First-principles data

- tetragonal CuMg14AlO16 (copper magnesium aluminum oxide) (P4/mmm), at 600 K: r2SCAN meta-GGA frequency at which the normalised accumulated lattice thermal conductivity for 100 nm crystallites reaches 50% 192 cm-1, frequency at which the normalised accumulated lattice thermal conductivity for 100 nm crystallites reaches 90% 455 cm-1
- C24H18N6 (P-1), -1.2% biaxial strain in the (010) plane: HSE06+D3 theoretical energy gap 0.6 eV
- hexagonal RhAl3 intermetallic (P63/mmc), on the lattice of CoAl3: DFT (PBEsol) density of states within about 0.2 eV of the Fermi energy 0.197 states/eV per atom
- IrAl4Ge (I41/amd): r2SCAN meta-GGA reflectance at a wavelength of 450 nm 49 %, reflectance at a wavelength of 550 nm 47 %, reflectance at a wavelength of 633 nm 42 %, reflectance at a wavelength of 650 nm 41 %
- amorphous Ge0.32As0.32Se0.36: r2SCAN+rVV10 (remark: a learned potential made the glass) material density 4.670 g cm⁻³, elastic modulus (E) 28.915 GPa, average coordination number 2.977, mean bond distance 2.450 Å, energy of formation -0.046 eV/atom
- cubic RbCl(100) on cubic BaZrO3(100): r2SCAN+rVV10 interface separation energy 0.686 J/m2, shortest distance across the interface 2.65 Å, interfacial dipole -0.201 eV
- tetragonal AlV2O4 (aluminum vanadium oxide) (I41/amd): r2SCAN+U largest altermagnetic splitting between spin-up and spin-down bands 0.32 eV, avg. altermagnetic splitting ΔE_avg 0.068 eV
- tetragonal ordered Rb0.5K0.5SnSb (P4mm): vdW-DF-cx ΔEf -0.3 eV/atom
- rhombohedral BaSr3In3 intermetallic (R-3m): r2SCAN meta-GGA average volume per atom 39 Å³ per atom
- Ti2V2W3 (R-3m): r2SCAN meta-GGA magnetization 0.35 T, spin polarization of the density of states at the Fermi level -39 %
- cubic CaAcZnGa intermetallic (F-43m): r2SCAN meta-GGA average volume per atom 28 Å³ per atom
- tetragonal BaCe2ZnS5 (barium cerium zinc sulfide) (I4/mcm): HSE06 hybrid DFT electronic dielectric constant 6.10, index of refraction (n) 2.47, birefringence 0.052, sub-bandgap reflectance 0.179, electronic polarisability 32.2 Å³ per formula unit
- trigonal HfZrS (hafnium zirconium sulfide) (P3m1): r2SCAN meta-GGA hafnium 5d density of states at the Fermi energy per eV per hafnium atom 0.36, zirconium 4d density of states at the Fermi energy per eV per zirconium atom 0.39, sulfur 3p density of states at the Fermi energy per eV per sulfur atom 0.024
- trigonal AgYP2Se6 (P-31c): r2SCAN+rVV10 E_hull 0.0 meV/atom, cohesion energy 3.75 eV/atom, D_calc 4.77 g cm⁻³
- monoclinic ZnMo2O7 (zinc molybdenum oxide) (P21), zinc-site aluminum: r2SCAN with HSE06 band edges (remark: further charges may be stable) unpaired-electron count n_unp at a net charge of +1 0.00, unpaired-electron count n_unp at a net charge of 0 1
- NiSi2(111)–MoS2 monolayer interface: r2SCAN+rVV10 work per unit area to rigidly separate the interface 0.373 J/m2, interfacial spacing 3.048 Å, contact work function 4.672 eV, vacuum level shift on adding the 2D layer 0.093 eV
- amorphous silicon yttrium aluminum oxynitride (Y/(Si+Y+Al) = 0.37, Al/(Si+Y+Al) = 0.05, N/(N+O) = 0.44): r2SCAN+rVV10 (remark: a learned potential made the glass) harmonic specific heat at 100 K 0.197 J/g·K, harmonic specific heat at 150 K 0.311 J/g·K, harmonic specific heat at 200 K 0.407 J/g·K, harmonic specific heat at 250 K 0.485 J/g·K, harmonic specific heat at room temperature 0.549 J/g·K, harmonic specific heat at 400 K 0.639 J/g·K
- cubic Pb2AlTaO6 (lead aluminum tantalum oxide) (Fm-3m), -3% biaxial strain in the (001) plane: r2SCAN meta-GGA ΔE vs. the undeformed cell 23.90 meV/atom, mean in-plane stress (negative in compression) -10.89 GPa
- CoCuPt8 (Cmmm): r2SCAN meta-GGA average volume per atom 15 Å³ per atom
- monoclinic NiHf2S4 (nickel hafnium sulfide) (Cm): r2SCAN meta-GGA average on-site IFC (Ni) 113 N/m, average on-site IFC (Hf) 177 N/m, average on-site IFC (S) 161 N/m
- ScTi4Se8 (C2): r2SCAN meta-GGA Pugh's ductility index (B/G) 1.48, longitudinal sound velocity vL 4.53 km s⁻¹, transverse elastic wave velocity vt 2.70 km s⁻¹, mean sound velocity vm 2.99 km s⁻¹, Debye temperature (ΘD) 317 K, glass limit of κ_lat 0.70 W/(m·K)
- orthorhombic GeRuS (Pmn21): r2SCAN meta-GGA (remark: signs depend on the cell's orientation) second-order nonlinear coefficient d33 -355 pm/V, second-order nonlinear coefficient d31 -83.6 pm/V, second-order nonlinear coefficient d32 0.79 pm/V
- V4CP2 (P-62m): r2SCAN meta-GGA worst-axis resistivity scaling figure of merit ρ0 × λ 27.7 ×10⁻¹⁶ Ω m², degree of transport spin polarisation 5 %
- rhombohedral PdSe (palladium selenide) (R3m), (11-20) slab, 21.2 Å film: r2SCAN meta-GGA work function Φ 5.2 eV
- tetragonal FeCuSr2O3S (P4/nmm): r2SCAN meta-GGA single-crystal elastic constant C11 179 GPa, single-crystal elastic constant C12 84.1 GPa, single-crystal elastic constant C13 63.2 GPa, single-crystal elastic constant C33 144 GPa, single-crystal elastic constant C44 55.5 GPa, single-crystal elastic constant C66 72.7 GPa
- Ca2MnO4 (Cmce): r2SCAN+U Pugh's ductility index (B/G) 1.89, longitudinal sound velocity vL 8.04 km s⁻¹, transverse elastic wave velocity vt 4.48 km s⁻¹, mean sound velocity vm 4.99 km s⁻¹, Debye temperature (ΘD) 658 K, glass limit of κ_lat 1.9 W/(m·K)
- rhombohedral La6RhIr2Pt intermetallic (R3): r2SCAN meta-GGA single-crystal elastic constant C11 72.4 GPa, single-crystal elastic constant C12 39.8 GPa, single-crystal elastic constant C13 37.2 GPa, single-crystal elastic constant C33 68.9 GPa, single-crystal elastic constant C44 22.2 GPa, single-crystal elastic constant C14 -0.7 GPa
- K2SrSnSe4 (I-42m): r2SCAN+rVV10 density-of-states mass of conduction electrons 0.35 m_e, effective DOS Nc (T = 300 K) 5.3e+18 per cm³, energy difference between the first and second conduction bands 1.64 eV, mh 1.3 m_e, m*_DOS,h 1.7 m_e, effective density of states in the valence band at room temperature 5.4e+19 per cm³
- Rb2TlSbCl6 (P21/c): r2SCAN+rVV10 E_hull 25 meV/atom, cohesion energy 3.09 eV/atom, D_calc 3.65 g cm⁻³, DFT+SOC formation energy -1.597 eV/atom
- monoclinic TiCsPo2 (C2/c): r2SCAN+rVV10 m*h,∥c 3.0 m_e
- TaNb5As2P4 (Imm2), -1% biaxial strain in the (001) plane: PET-OMAD-S (machine-learned potential) (remark: without LO-TO splitting) top zone-centre optical mode 383 cm-1
- orthorhombic Na5PbO4 (sodium lead oxide) (Pmmn): r2SCAN meta-GGA E_hull 71 meV/atom, cohesion energy 3.31 eV/atom, D_calc 3.98 g cm⁻³, DFT+SOC formation energy -1.336 eV/atom